r2SCAN meta-GGA run on ZrGa in Cmcm finished: unit cell volume = 153.9 Å³, number of formula units Z = 4, volume per atom = 19.24 Å³
PET-OMAD-S+D3(BJ) (machine-learned potential) run on BeCl2 in Fm-3m finished: unit cell volume (Z = 4) = 200.6 Å³
r2SCAN meta-GGA run on monoclinic SnNi2Sr2Si3 in Cm, no. 8 finished: unit cell volume = 631.7 Å³, number of formula units Z = 4
r²SCAN+U run on orthorhombic GaSc2FeCoO7 in Pmma, no. 51 finished: unit cell volume = 542.9 Å³, number of atoms in the cell = 48, volume per atom = 11.31 Å³
DFT-LDA run on beta-Fe2O3 finished: unit cell volume (80 atoms) = 728.2 Å³
GGA-PBEsol run on tetragonal Ag5Hf in P4/mmm, no. 123 finished: unit cell volume (6 atoms) = 104.0 Å³
RPBE run on cubic InP in F-43m, no. 216 finished: unit cell volume (8 atoms) = 216.4 Å³
GGA-PBEsol run on Ti4Al in I4/m finished: unit cell volume (Z = 2) = 163.4 Å³
r²SCAN+rVV10 run on Ba2AgAs in Fm-3m finished: unit cell volume (Z = 4) = 506.1 Å³
r2SCAN meta-GGA run on tetragonal MoAc2O6 in I41/acd, no. 142 finished: unit cell volume (72 atoms) = 1179 Å³
DFT-LDA run on cubic SnInPt in F-43m, no. 216 finished: unit cell volume = 253.9 Å³, number of formula units Z = 4, volume per atom = 21.16 Å³
r2SCAN meta-GGA run on rhombohedral W2CaO6 in R32, no. 155 finished: unit cell volume (hexagonal axes, 27 atoms) = 341.3 Å³